1. BiAsSe3 (space group #11): r²SCAN + spin-orbit coupling (remark: The undoped crystal's own electrons and holes change the coefficient by 10 μV/K or more up to 10¹⁸ per cm³ at 300 K, up to 10¹⁹ at 600 K and up to 10²⁰ at 900 K, and the second set's often at heavier doping and lower temperature too. Those values hang on the gap, and on giving electrons and holes the same relaxation time. r2SCAN usually makes a gap too narrow. HSE06 gives these bands a gap of 0.30 eV) undoped Seebeck coefficient (best conducting, 300 K) -70 μV/K, undoped Seebeck coefficient (second, 300 K) 207 μV/K, undoped Seebeck coefficient (second, 600 K) 151 μV/K, undoped Seebeck coefficient (second, 900 K) 67 μV/K
2. Sr3FeScO6 (space group #167), at 300 K: r²SCAN+U lattice thermal conductivity 6.0 W/(m K), isotopically pure lattice thermal conductivity 6.0 W/(m K), lattice thermal conductivity in 100 nm grains 4.7 W/(m K), lattice thermal diffusivity 2.4 mm²/s, isochoric heat capacity 2.52 MJ/(m³ K), heat capacity weighted anharmonic linewidth percent of frequency 2.5
3. Hf2ZrTi3N6 (space group #12): PET-OMat-S (machine-learned potential) lowest optical phonon at the zone centre (negative if imaginary) 82.70 cm⁻¹
4. TlCdCl3 (thallium cadmium chloride) (space group #62): r²SCAN+rVV10 rms displacement along one axis at 298 K (Tl) 0.168 Å, rms displacement along one axis at 298 K (Cd) 0.135 Å, rms displacement along one axis at 298 K (Cl) 0.140 Å